| Crystal | Symmetry | Method | Result |
|---|---|---|---|
| cubic Tl3AlF6 (thallium hexafluoroaluminate) | Fm-3m, cubic | r²SCAN | volume of the unit cell 694.4 Å³; number of atoms in the cell 40 |
| monoclinic Rh3Ni2CuAl6 | C2/m, monoclinic | r²SCAN | volume of the unit cell (24 atoms) 306.8 Å³ |
| tetragonal RbLiMgSe2 | I-4m2, tetragonal | GGA-PBEsol | cell volume 255.7 Å³; number of formula units Z 2 |
| WO2 | R3m | HSE06+D3(BJ) | conventional cell volume (hexagonal axes, 9 atoms) 99.03 Å³ |
| triclinic CdBiAsO5 | P-1, triclinic | r²SCAN | cell volume 233.4 Å³; number of atoms in the cell 16 |
| orthorhombic GaP3N6 | Pna21, orthorhombic | r²SCAN+rVV10 | unit cell volume (40 atoms) 430.8 Å³ |
| monoclinic Cd2Hg2SiGeSe8 | C2, monoclinic | MACE-MPA-0 (machine-learned potential) | cell volume V (28 atoms) 786.9 Å³; volume per atom 28.10 Å³ |
| rhombohedral Mg4InAsSe4 | R3m, rhombohedral | r²SCAN | conventional cell volume (hexagonal axes) 806.7 Å³; number of formula units Z 3 |
| tetragonal Ta2VB2 | P4/mbm, tetragonal | r²SCAN | unit-cell volume 116.3 Å³; number of atoms in the cell 10; volume per atom 11.63 Å³ |
| orthorhombic InGa3P2As2 | Amm2, orthorhombic | optB88-vdW | unit cell volume (16 atoms) 383.6 Å³ |
| tetragonal Rb2Pd3F12 | P-4, tetragonal | r²SCAN | volume of the conventional unit cell 280.7 Å³; number of atoms in the cell 17 |
| rhombohedral In2Ga5As7 | R3m, rhombohedral | PET-OMAD-S (machine-learned potential) | unit cell volume (hexagonal axes) 1021 Å³; number of formula units Z 3; volume per atom 24.31 Å³ |
| body-centered tetragonal gallium | - | DFT-LDA | cell volume 34.02 Å³; number of atoms in the cell 2 |
| monoclinic MnFe4Co3 | Pm, monoclinic | PET-OMat-S (machine-learned potential) | volume of the unit cell (8 atoms) 91.86 Å³ |
| tetragonal HfTiInAl | P4mm, tetragonal | PET-OMat-S (machine-learned potential) | cell volume V 76.07 Å³; number of atoms in the cell 4 |
| rhombohedral CdMg4S4Te | R3m, rhombohedral | PET-OMat-S (machine-learned potential) | volume of the conventional unit cell (hexagonal axes) 764.9 Å³; number of formula units Z 3 |
| orthorhombic Ti2MoGeC | Cmcm, orthorhombic | GGA-PBEsol | conventional cell volume (Z = 4) 266.0 Å³; volume per atom 13.30 Å³ |
| orthorhombic InB4N5 | Imm2, orthorhombic | PET-OMAD-S (machine-learned potential) | unit-cell volume 146.1 Å³; number of atoms in the cell 20; volume per atom 7.307 Å³ |
| tetragonal LiAg | P4/mmm, tetragonal | PBE+D3(BJ) | unit cell volume 29.44 Å³; number of atoms in the cell 2; volume per atom 14.72 Å³ |
| TaRhTe4 | Pmn21 | r²SCAN+rVV10 | cell volume V 637.7 Å³; number of atoms in the cell 24 |
| PbSnSTe | P4/mmm | PET-OMAD-S (machine-learned potential) | unit cell volume 115.1 Å³; number of atoms in the cell 4 |
| trigonal CsCu3O2 | P-3m1, trigonal | r²SCAN+rVV10 | unit cell volume 120.9 Å³; number of formula units Z 1; volume per atom 20.15 Å³ |
| double perovskite Cs2NaTbCl6 | - | r²SCAN | unit cell volume (40 atoms) 1244 Å³; volume per atom 31.09 Å³ |
| tetragonal Li2HgSiSe4 | I-42m, tetragonal | GGA-PBEsol | unit cell volume 376.1 Å³; number of atoms in the cell 16; volume per atom 23.51 Å³ |